Computed values

* RhPtAl2 (space group Pmmm): r2SCAN unit-cell volume (Z = 1) 55.23 Å³, volume per atom 13.81 Å³
* Ir4Cu3 (space group R3): HSE06 volume of the unit cell (hexagonal axes, 21 atoms) 277.5 Å³
* CaBeSe2 (space group I-42d): r2SCAN unit cell volume 354.4 Å³, number of atoms in the cell 16
* Y3GeN (space group Pm-3m): N12 unit cell volume (Z = 1) 100.6 Å³
* SiBCP (space group R3m): PBE conventional cell volume (hexagonal axes, 60 atoms) 669.0 Å³, volume per atom 11.15 Å³
* CdSnO2 (space group Imma): PBE+D3(BJ) volume of the unit cell 272.7 Å³, number of atoms in the cell 16
* InGaSb2 (space group C222): MACE-MPA-0 (machine-learned potential) unit-cell volume 208.7 Å³, number of formula units Z 2, volume per atom 26.09 Å³
* Mn6InGaC2 (space group Fm-3m): PET-OMat-S (machine-learned potential) cell volume (40 atoms) 461.8 Å³, volume per atom 11.55 Å³
* Sb2S2Se (space group R-3m): rVV10 cell volume (hexagonal axes) 392.8 Å³, number of formula units Z 3
* TlNdS2 (space group Fd-3m): r2SCAN+rVV10 unit cell volume 1757 Å³, number of atoms in the cell 64
* PtZn2Al (space group P6_3/mmc): BLYP unit-cell volume (Z = 2) 135.2 Å³, volume per atom 16.90 Å³
* BaSnGe3O9 (space group P-6c2): r2SCAN cell volume V 429.5 Å³, number of atoms in the cell 28, volume per atom 15.34 Å³
* Sc2GeBr2 (space group R-3m): r2SCAN+D3(BJ) unit cell volume (hexagonal axes, 15 atoms) 368.2 Å³, volume per atom 24.55 Å³
* AlGa3PBi2Sb (space group Cm): PET-MAD-S 1.6 (machine-learned potential) unit-cell volume 447.4 Å³, number of atoms in the cell 16
* MnCo2Ni8 (space group C2/m): MACE-MPA-0 (machine-learned potential) cell volume V 245.1 Å³, number of formula units Z 2
* Pb6BeI14 (space group R3): rev-vdW-DF2 volume of the conventional unit cell (hexagonal axes, Z = 3) 2659 Å³, volume per atom 42.20 Å³
* Mg12Zn11SnSe24 (space group Pm): HSEsol volume of the unit cell (Z = 1) 1176 Å³
* CdSnAsSb (space group Cc): r2SCAN volume of the conventional unit cell 504.8 Å³, number of atoms in the cell 16, volume per atom 31.55 Å³
* KNb2O5 (space group Cmmm): r2SCAN unit cell volume (16 atoms) 199.8 Å³
* CdZn5SSe5 (space group P3m1): r2SCAN volume of the unit cell (Z = 1) 278.3 Å³, volume per atom 23.19 Å³
* Ra2AsI (space group R-3m): r2SCAN conventional cell volume (hexagonal axes, 12 atoms) 554.2 Å³, volume per atom 46.18 Å³
* Y4Hf4N7 (space group P-3m1): r2SCAN conventional cell volume (Z = 1) 207.6 Å³, volume per atom 13.84 Å³
* BiTeO4 (space group Cc): r2SCAN+rVV10 unit cell volume 661.0 Å³, number of atoms in the cell 48, volume per atom 13.77 Å³
* YAlO2S (space group P4mm): optB88-vdW unit cell volume 74.79 Å³, number of formula units Z 1
* PaSbSe4 (space group C2/m): r2SCAN+rVV10 volume of the unit cell (12 atoms) 357.0 Å³
* Ba4(CN2)N2 (space group Pnma): r2SCAN cell volume (36 atoms) 792.0 Å³
* MnNiH4 (space group Cmmm): PBE cell volume (12 atoms) 82.73 Å³
* CsYCdSe3 (space group Cmcm): PET-OMAD-S (machine-learned potential) unit cell volume 732.4 Å³, number of atoms in the cell 24
* Co7PtPd6 (space group P4/mmm): EAM (force field) unit-cell volume (14 atoms) 183.7 Å³
* Mg6Pd2Bi (space group Immm): r2SCAN cell volume V (36 atoms) 765.7 Å³
* CdSb (space group Pbca): r2SCAN unit cell volume 471.4 Å³, number of formula units Z 8, volume per atom 29.46 Å³
* Hf2Ta3C5 (space group Immm): r2SCAN volume of the unit cell 232.0 Å³, number of atoms in the cell 20, volume per atom 11.60 Å³